Formula  Symmetry  System  Theory  Calculated band gap E_g [eV]
AgTeI  C2/m  (010) surface plane, t_film = 4.2 Å  PBEsol  0.3
RbPbRhCl6  P312  -  r²SCAN+rVV10  1.8
K2ScCrSe4  P2/m  -  r²SCAN+rVV10  1.2
pyrochlore Y2Ti2O7  Fd-3m  -  HSE06  4.5
Cu2NiO2  C2/c  spins 90° spiral  LDA+U  0.9
Bi2O2Te  I4/mmm  -  GW (G0W0@HSE06)  0.5
YRu3AlSn  P-6m2  -  LDA (VWN)  0.0
Hf2GeSi  P21/m  -  HSE06  0.0
C₁₄H₁₀Cl₄Fe₂N₈  P2₁/c  -  r²SCAN+rVV10  1.0
BaSO₄ (barium sulfate)  I4₁/amd  -  HSE06  7.7
K₃SrV₃O₃H₉F₂₃  P3  -  HSE06  5.3
Cs₄KZn₃F₁₂  Im3̄m  -  HSE06  0.0
C₁₈H₁₀N₂O₂S₂  Cc  -  r²SCAN+rVV10  1.8
A-site-ordered spinel LiGaCr₄S₈  -  -  HSE06  2.1
WZnAl2  I-4m2  -  HSE06  0.0
InGa2Al3Sb6  Pmm2  -  MS-PBEl  0.5